According to r²SCAN, V6IrAs in No. 200 has a K0 of 225 GPa.
According to r²SCAN, Sr6MgPd in No. 38 has a K0 of 14 GPa.